Simulation summary

M11 predicts that AuAlSTe (I2_12_12_1, no. 24) has a theoretical energy band gap of 5.51 eV. r²SCAN+rVV10 predicts that BaInSb (Cm, no. 8) has a ΔEf of -0.85 eV per atom. r²SCAN predicts that Mg2(BO3)F (Pnma) has a √⟨u²⟩ per Cartesian component for Mg at 298 K of 0.075 Å, a √⟨u²⟩ per Cartesian component for B at 298 K of 0.068 Å, a √⟨u²⟩ per Cartesian component for O at 298 K of 0.079 Å and a √⟨u²⟩ per Cartesian component for F at 298 K of 0.081 Å. r²SCAN+rVV10 with HSE06 band edges predicts that R-3m PtCoO2(0001) on C2/m In2Ge2O7(010) (remark: this method failed a lab check: a barrier's change between two metals on one substrate) has an Ec − EF at the interface of 0.495 eV and an EF − Ev at the interface of 3.38 eV.